Simulation summary

| formula | space group | functional | cell volume (4 atoms) [Å³] | volume per atom [Å³] |
|---|---|---|---|---|
| NiCoO2 | P4/mmm, #123 | r2SCAN+U | 37.68 | 9.420 |